r2SCAN run on Zr2TaFe8Al in #160 finished: magnetic moment = 15.27 μB per formula unit
r2SCAN run on Na2HgSiTe4 in #121 finished: magnetic moment = 0.00 μB per formula unit
r2SCAN run on Cr6N2AsP in I-42m (remark: another spin order may be lower) finished: magnetic moment = 6.33 μB per formula unit
r2SCANh run on Si37C35 in P3m1 finished: magnetic moment = 0.00 μB per formula unit
r2SCAN run on CaThSc2Si2 in #129 finished: magnetic moment = 0.00 μB per formula unit
r2SCAN+U run on SrMnSiO5 in #194 finished: magnetic moment = 0.00 μB per formula unit
vdW-DF-C09 run on CoNiCu3Al5 in #99 finished: magnetic moment = 0.50 μB per formula unit
r2SCAN run on TaCoNiZn in #216 finished: magnetic moment = 1.99 μB per formula unit
r2SCAN run on Bi15InNb16O64 in #1 finished: magnetic moment = 0.00 μB per formula unit
r2SCAN+rVV10 run on BaFeF5 in P212121 finished: magnetic moment = 0.00 μB per formula unit
r2SCAN+U+rVV10 run on KFe2I8 in C2/m finished: magnetic moment = 0.00 μB per formula unit
r2SCAN+rVV10 run on NaBiW2O8 in I-4 finished: magnetic moment = 0.00 μB per formula unit
r2SCAN run on BC2N in R3m finished: magnetic moment = 0.00 μB per formula unit
PBE0 run on Ca15Rh(O2)16 in #139 (remark: the magnetic order is undecided) finished: magnetic moment = 3.00 μB per formula unit
r2SCAN run on Gd5Sn4 in #62 finished: magnetic moment = 38.00 μB per formula unit
r2SCAN+U+rVV10 run on MoO(PO4) in #85 (remark: the magnetic order is undecided) finished: magnetic moment = 1.00 μB per formula unit
r2SCAN run on YNiCuSi2 in #119 finished: magnetic moment = 0.00 μB per formula unit
r2SCAN+U run on MnGaIrO6 in #15 finished: magnetic moment = 0.00 μB per formula unit
PBEsol run on Hf3FeIr2 in #123 (remark: another spin order may be lower) finished: magnetic moment = 0.76 μB per formula unit
r2SCAN+rVV10 run on MoO2 in #194 finished: magnetic moment = 0.00 μB per formula unit
r2SCAN run on MnCoP2 in Pmc21 finished: magnetic moment = 0.00 μB per formula unit
r2SCAN run on HfTiFe2H2 in #38 (remark: doubtful; another spin order may be lower) finished: magnetic moment = 2.27 μB per formula unit
PBE+D3(BJ) run on Fe4S3Te in #99 finished: magnetic moment = 0.28 μB per formula unit
PBEsol run on AuMoN2 in #194 finished: magnetic moment = 0.00 μB per formula unit